Formula & Symmetry & Theory & Average nearest-neighbor distance at the 6-coordinate Si site [Å] \\
\hline
ordered Si$_{0.5}$Sn$_{0.5}$O$_{2}$ & #14 & r²SCAN & 1.818 \\